First-principles data

Task: estimate the a learned potential, harmonic, at constant volume, on a structure that the potential relaxed and DFT didn't result for NaAlF₄ [P2₁/m].
Answer: MLIP harmonic CV(298 K) 118.2 J/(mol K)

Task: estimate the a learned potential, harmonic, at constant volume, on a structure that the potential relaxed and DFT didn't result for Hf₂MoGe₂ [P4/mbm] (element: Ge).
Answer: MLIP harmonic CV(298 K) 117.0 J/(mol K)

Task: estimate the PET-OMat, harmonic, at constant volume, on a structure that the potential relaxed and DFT didn't result for Ba₂CoInO₅ [Imma].
Answer: MLIP harmonic CV(298 K) 193.5 J/(mol K)

Task: estimate the a learned potential, harmonic, at constant volume, on a structure that the potential relaxed and DFT didn't result for Y₂NiAu₃Ge₄ [P4̄m2] (element: Y).
Answer: MLIP harmonic CV(298 K) 239 J/(mol K)

Task: estimate the a learned potential, harmonic, at constant volume, on a structure that the potential relaxed and DFT didn't result for Bi₃CdO₅I [P2₁].
Answer: MLIP harmonic CV(298 K) 217 J/(mol K)

Task: estimate the a learned potential, harmonic, at constant volume, on a structure that the potential relaxed and DFT didn't result for Nd₂Ti₂O₅Se₂ [I4/mmm].
Answer: MLIP harmonic CV(298 K) 229 J/(mol K)

Task: estimate the a learned potential, harmonic, at constant volume, on a structure that the potential relaxed and DFT didn't result for CaSc2O4 [Fd-3m].
Answer: MLIP harmonic CV(298 K) 133.7 J/(mol K)

Task: estimate the a learned potential, harmonic, at constant volume, on a structure that the potential relaxed and DFT didn't result for Sr2Si [Fm-3m] (element: Sr).
Answer: MLIP harmonic CV(298 K) 72.0 J/(mol K)